DFT results

A neutral missing Te atom in smirnite (Bi₂O₂(TeO₃)) (Te-rich) was studied in r2SCAN+rVV10, where its unrelaxed formation energy equals 9.18 eV and its change of net moment equals 2 μB.

Cu6Sn5 (C2/c) was studied in DFT-LDA, where its formation energy equals -0.04 eV per atom. Experimentally, it has a formation enthalpy of -77.4 kJ/mol (η', 298 K).

A neutral missing Bi atom in Bi₂MgO₅ (Pbca, no. 61) (Bi-rich) was studied in DFT (r2SCAN), where its formation energy equals 6.51 eV.

MnCo₂ (I4/mmm, no. 139) was studied in r2SCAN + spin-orbit coupling, where its spin magnetisation equals 2.34 T.

Within DFT (r2SCAN), TiNi₂Pd₃ (Cmmm, no. 65) is found to have an elastic constant (C44) of 102 GPa, an elastic constant (C55) of 106 GPa and an elastic constant (C66) of 108 GPa.

BiMgO₃ (P2₁/c, no. 14) was studied in r2SCAN + spin-orbit coupling, where its undoped Seebeck coefficient with scattering by density of states (900 K) equals -705 μV/K.

Sr₂FePdO₆ (R3̄, no. 148) was studied in DFT (r2SCAN), where its density equals 6.13 g/cm³, its energy above competing phases equals 39 meV/atom, its cohesive energy equals 4.86 eV/atom and its states at Fermi level equals 0.17 per eV per atom.

Within r2SCAN+rVV10, SrMo₂O₅(SeO₃)₂ (P1̄, no. 2) is found to have a mean electron effective mass of 6.70 electron masses.

La₂TiIr₃Ge₄ (P4̄m2, no. 115) was studied in DFT (r2SCAN), where its colour CIELAB (L*) equals 74, its colour CIELAB (a*) equals -1, its colour CIELAB (b*) equals 2 and its colour CIELAB (C*) equals 3.

Within DFT (r2SCAN), TlIO3 (R3m) (remark: signs depend on the cell's orientation) is found to have an electrons' part of the Pockels coefficient (r33) of 1.76 pm/V, an electrons' part of the Pockels coefficient (r51) of 1.01 pm/V, an electrons' part of the Pockels coefficient (r22) of -0.53 pm/V and an electrons' part of the Pockels coefficient (r13) of 0.86 pm/V.

Ga₂Te₃ (gallium sesquitelluride) (Cc, no. 9) was studied in r2SCAN+rVV10, where its bulk over shear modulus equals 1.56, its longitudinal sound speed equals 3.21 km/s, its transverse sound speed equals 1.89 km/s, its mean sound speed equals 2.09 km/s, its Debye temperature equals 198 K and its minimum lattice thermal conductivity equals 0.39 W/(m K). Measurements on Ga2Te3 (zinc-blende, F-43m) find a Debye temperature of 245 K (polycrystal, from elastic constants, sound velocities).

Within DFT (r2SCAN), Mn₂Rh₅SiB₂ (P4/mbm, no. 127) is found to have a net magnetic moment of 0.00 μB per atom.

Mg2ZnS3 (Cc) (at 600 K) was studied in DFT (r2SCAN), where its lattice thermal conductivity within one 100 nm grain (a) equals 3.9 W/(m K), its lattice thermal conductivity within one 100 nm grain (b) equals 3.4 W/(m K) and its lattice thermal conductivity within one 100 nm grain (c) equals 4.0 W/(m K).

Within r2SCAN+rVV10, Ba3Sr2Bi3 (P63/mcm) is found to have a quadrupole coupling size (Sr) of 7.03 MHz, a highest NQR line (Sr) of 1.17 MHz, a field gradient Vzz (Bi) of -21.9 ×10²¹ V/m², a field gradient's asymmetry (Bi) of 0.25, a quadrupole coupling size (Bi) of 223 MHz and a highest NQR line (Bi) of 37.0 MHz.

ordered BeSn₀.₅Ge₀.₅As₂ (I4̄, no. 82) (for T = 300 K) was studied in DFT (r2SCAN), where its frequency below which heat is carried in 100 nm grains (50%) equals 80 cm-1 and its frequency below which heat is carried in 100 nm grains (90%) equals 170 cm-1.

beta-V2O5 (P21/m) was studied in r2SCAN+rVV10, where its mean electron effective mass equals 1.20 electron masses.

Within hybrid DFT (HSE06), LuPd₂Ag (P4/mmm, no. 123) is found to have an elastic Debye temperature of 260.6 K.

Tl₂MnTe₂ (R3̄m, no. 166) was studied in HSE06+D3 (remark: the magnetic order is undecided), where its largest atomic moment equals 4.53 μB, its magnetisation equals 0.00 T and its lead of parallel spins over the best other order equals -9 meV per magnetic atom.

Within DFT (r2SCAN), Ag₅AsSe₆ (C2/m, no. 12) is found to have a field gradient Vzz (As) of 1.41 ×10²¹ V/m², a field gradient's asymmetry (As) of 0.20, a quadrupole coupling size (As) of 10.6 MHz and a highest NQR line (As) of 5.35 MHz.

Mn₇NiN₂ (P4/mmm, no. 123) was studied in MACE-MPA-0 (machine-learned potential), where its shear modulus (Hill average) equals 103.8 GPa, its Young's modulus (Hill average) equals 251.6 GPa, its elastic constant C11 equals 305.9 GPa, its elastic constant C12 equals 70.61 GPa, its elastic constant C13 equals 65.61 GPa and its elastic constant C33 equals 295.1 GPa.

Within r2SCAN+rVV10, Sr₂CaInN (P4/mmm, no. 123) is found to have a states at the Fermi level of 0.46 per eV per atom.

Within r2SCAN+rVV10, SrSnO₃(010) with a SrRuO₃(010) overlayer (remark: this method failed a lab check: work of separation) is found to have a work of separation of 3.16 J/m².

Within DFT (r2SCAN), LaNiGa₂ (111) (Cmmm, no. 65) (spin-paired calculation) is found to have a surface energy of 1.23 J/m².

Ca3Hf2TiIr3Ga3 (Imm2) was studied in TM, where its hole mass (harmonic mean over directions) equals 0.726 m_e.